Within r2SCAN+rVV10 shifted to the HSE06 gap, C₁₁H₁₅N₅O₂ (P1̄) is found to have a threshold energy for direct absorption of 1 per micrometer of 4.42 eV, a computed excess of the optical onset over the energy gap of 0.02 eV, a threshold energy for direct absorption of 10 per micrometer of 4.42 eV, a direct-transition absorption coefficient α(589 nm) of 0.00 per μm and a photovoltaic efficiency limit of a 0.5 μm film from direct optical transitions of 0.0 %.